Computed values

Task: estimate the HSE06 + spin-orbit coupling result for holes in BaHfN$_2$ (space group No. 129).
Answer: Seebeck coefficient at 300 K and a carrier concentration of 1e+18 cm⁻³ 534 μV K⁻¹, Seebeck coefficient at 300 K and a carrier concentration of 1e+19 cm⁻³ 344 μV K⁻¹, Seebeck coefficient at 300 K and a carrier concentration of 1e+20 cm⁻³ 196 μV K⁻¹ and Seebeck coefficient at 300 K and a carrier concentration of 1e+21 cm⁻³ 78 μV K⁻¹

Q: What does DFT (r2SCAN) give for W$_2$InGaO$_8$ (space group No. 44) (under 3 GPa)?
A: The lowest zone-centre optic mode frequency (negative when imaginary) is 87.68 cm-1.